DFT results

ZnLiCsS2 (No. 119) | PBEsol+U | volume of the unit cell 220.6 Å³ | number of formula units Z 2
MoKCs2Br6 (No. 225) | HSE06 | volume of the unit cell 1519 Å³ | number of atoms in the cell 40 | volume per atom 37.97 Å³